DFT results

formula & symmetry & method & result \\
\hline
single-layer ZrSe$_{2}$/Pd (100) interface & - & r²SCAN+rVV10 & work of adhesion W$_{adh}$ for rigid separation 1.48 J/m2; vertical separation d$_{z}$ at the interface 2.16 Å; contact work function 5.18 eV; change in vacuum level upon adsorption of the 2D material 0.0203 eV \\
TaP (001)/Mo$_{3}$Al$_{2}$C (100) stack & - & r²SCAN+rVV10 & smallest cross-interface atomic separation 2.10 Å \\
intermetallic Ag$_{2}$CuAu$_{9}$ & C2/m & SevenNet-0 (machine-learned potential) & volume 17.6 Å3/atom \\
amorphous germanium-silicon-tellurium-selenium (28 at.% Ge, 15 at.% Si, 22.8 at.% Te and 34.2 at.% Se) & - & a learned potential & dens. 4.338 g/cm^3; number density (ρ$_{N}$) 32.394 atoms/nm³; mean coordination number 2.877 \\